Simulation summary

r²SCAN gives ScTi2N2 (Immm) a magnetic moment of 0.00 μB per formula unit.
r²SCAN predicts that Pd<sub>5</sub>SiSn (P4/mmm, no. 123) has a magnetic moment of 0.00 μB per formula unit.
TASK gives Cl<sub>2</sub>INNi<sub>3</sub> (Pm, no. 6) (remark: another spin order may be lower) a magnetic moment of 2.48 μB per formula unit.
PBEsol predicts that CCo<sub>6</sub>Mg<sub>2</sub> (Fm-3m, no. 225) has a magnetic moment of 5.75 μB per formula unit.
r2SCAN+rVV10 predicts that CrSSe<sub>3</sub>TiZn (Cm, no. 8) (remark: the magnetic order is undecided) has a magnetic moment of 3.5 μB per formula unit.
r2SCAN+rVV10 predicts that AsBi<sub>2</sub>GaTe<sub>6</sub> (R-3, no. 148) has a magnetic moment of 0.00 μB per formula unit.
r2SCAN+U gives O<sub>9</sub>ScV<sub>3</sub> (C2/c, no. 15) a magnetic moment of 0.00 μB per formula unit.
r2SCAN+U gives FeLaO<sub>6</sub>SnZn (Pc, no. 7) a magnetic moment of 0.00 μB per formula unit.
r2SCAN+rVV10 predicts that Ba<sub>2</sub>BiF<sub>2</sub>Sb (P-4m2, no. 115) has a magnetic moment of 0.00 μB per formula unit.
r2SCANh gives Ge2MoN4 (P-6m2) a magnetic moment of 0.00 μB per formula unit.
r2SCAN+rVV10 gives F<sub>2</sub>O<sub>6</sub>Rb (C2/m, no. 12) a magnetic moment of 0.00 μB per formula unit.
r2SCAN+U predicts that Ca2MnRuO6 (C2/m) has a magnetic moment of 1.0 μB per formula unit.